Formula, Space group, Theory, Result
MgCdSe2, P3m1, DFT-LDA, unit cell volume (4 atoms) 105.5 Å³; volume per atom 26.38 Å³
BaRhAgAs2, I-4m2, SevenNet-l3i5 (machine-learned potential), unit cell volume 224.0 Å³; number of atoms in the cell 10; volume per atom 22.40 Å³